Simulation summary

At the DFT-r2SCAN level, hexagonal SrIn₅ (No. 191) shows a K_0 of 37 GPa. According to DFT-r2SCAN, tetragonal Ni₁₂Sn₃Bi (No. 123) has a computed band gap including spin-orbit coupling of 0.00 eV. At the DFT-r2SCAN level, Sr2Al2Ge2P (C2/m) shows an EFG V_zz (Sr) of 6.32 ×10²¹ V/m², an asymmetry parameter of the electric field gradient at Sr of 0.10, an absolute value of the nuclear quadrupole coupling constant of strontium of 46.6 MHz, a highest ν_NQR(Sr) of 7.76 MHz, an EFG V_zz (Al) of -0.45 ×10²¹ V/m² and an asymmetry parameter of the electric field gradient at Al of 0.85. At the DFT-r2SCAN level, tetragonal La₂RhIrB₂N₂ (No. 115) shows a L* of 70, a CIE 1976 a* coordinate of 0.00, a yellowness (b*) of 1 and a C* (CIELAB color) of 1. At the DFT-HSE06 level, Mg on the Al site in monoclinic GaAlTe₃ (No. 9) shows a (0/−) charge transition level above the VBM of 0.04 eV and a (0/−) charge transition level below the CBM of 1.36 eV. According to r2SCAN+rVV10, orthorhombic Ba₂MgSnS₅ (No. 36) (for T = 300 K) has a phonon frequency below which 50% of the heat is carried of 40 1/cm and a phonon frequency below which 90% of the heat is carried of 148 1/cm. According to DFT-PBEsol, tetragonal ZrTi₂ZnIn₂ (No. 139) has a lowest zone-center optical phonon frequency (negative if imaginary) of 76.58 1/cm. According to r2SCAN+rVV10, a neutral Bi vacancy in rhombohedral Sn₃Bi₂Sb₆ (No. 166) (Bi-rich) has a formation energy of 0.90 eV. At the DFT-r2SCAN level, V3Si on Si(110), with segregated S shows an interface energy per unit area of 0.60 J m⁻². At the PET-OMAD-S (machine-learned potential) level, Mg3Ir2RhSi3 (P-62m) shows an enthalpy of formation of -0.55 eV per atom. At the r2SCAN+rVV10 with HSE06 band edges level, vanadium on the Cu site in chalcopyrite CuAlTe₂ (in the growth regime where the defect forms most readily) shows a defect formation enthalpy with the Fermi energy at midgap of 1.89 eV. At the PET-OMat-S (machine-learned potential) level, tetragonal Ti₃MnFe₂ (No. 123) (at 4 GPa) shows a lowest zone-center optical phonon frequency (negative if imaginary) of 115.9 1/cm. According to r2SCAN+U, trigonal MgSnVF₆ (No. 163) has a Δa/a (%) per 1% ΔV/V of 0.16 and a percent change in lattice parameter c per 1% change in volume of 0.69. At the r2SCAN+rVV10 level, monoclinic C₁₇H₁₀F₅FeNO (No. 4) shows a nearest-neighbour bond length d(H–O) of 0.99 angstrom, a nearest-neighbour bond length d(H–C) of 1.08 angstrom, a nearest-neighbour bond length d(N–C) of 1.30 angstrom, a nearest-neighbour bond length d(C–F) of 1.33 angstrom, a nearest-neighbour bond length d(C–O) of 1.35 angstrom and a C–C nearest-neighbor distance of 1.38 angstrom. At the MACE-MPA-0 (machine-learned potential) level, Ag5Li (Pmmm) shows a V/N of 17.6 Å³ per atom. At the DFT-r2SCAN level, NbPd6Cu5 (Cmmm) shows a mean imaginary dielectric constant ε₂ due to interband transitions at wavelengths of 800 to 2500 nm of 42.